1. trigonal CeNiUO6 (P-31c): r2SCAN+U unit cell volume (18 atoms) 243.7 Å³, volume per atom 13.54 Å³
2. orthorhombic AgNaIn2Te4 (Pmm2): PET-OMAD-S (machine-learned potential) unit cell volume (8 atoms) 281.6 Å³
3. monoclinic Pd(NO3)2 (P2_1/c): r2SCAN+rVV10 unit cell volume 211.0 Å³, number of atoms in the cell 18, volume per atom 11.72 Å³
4. orthorhombic ordered AgGa0.5Al0.5Te2 (Fmm2): r2SCAN unit cell volume 982.0 Å³, number of atoms in the cell 32
5. Y3ScSb3Te (Amm2): r2SCAN unit cell volume (Z = 2) 460.6 Å³
6. monoclinic SrTiGeO5 (C2/c): r2SCAN unit cell volume (Z = 4) 408.3 Å³
7. phi-AgIn2 (I4/mcm): MACE-MPA-0 (machine-learned potential) unit cell volume (Z = 4) 279.5 Å³, volume per atom 23.29 Å³
8. tetragonal ScTiCN (P4/mmm): r2SCAN unit cell volume (Z = 1) 43.04 Å³
9. SrGaGe (P-6m2): r2SCAN unit cell volume 74.42 Å³, number of atoms in the cell 3
10. SrAuZnSi2 (I-4m2): HSE12s unit cell volume 194.3 Å³, number of formula units Z 2, volume per atom 19.43 Å³
11. tetragonal WO3 (P4/ncc): PET-MAD-S 1.6 (machine-learned potential) unit cell volume (Z = 4) 217.7 Å³
12. tetragonal YNi2B2C (I4/mmm): r2SCAN unit cell volume 128.9 Å³, number of formula units Z 2
13. tetragonal Pb2SnTiO6 (P4mm): r2SCAN unit cell volume 130.1 Å³, number of atoms in the cell 10
14. trigonal Re2Cr (P-3m1): LAK unit cell volume (3 atoms) 42.63 Å³
15. HfN (F-43m): PBE unit cell volume (Z = 4) 117.1 Å³, volume per atom 14.64 Å³
16. tetragonal SiAs2 (P-42m): r2SCAN+rVV10 unit cell volume 459.7 Å³, number of formula units Z 7, volume per atom 21.89 Å³